Calculated properties

Compound, Space group, Theory, Magnetic moment [μB/atom]
B4 Ca1 Re4, "P42/n, #86", r2SCAN, 0.00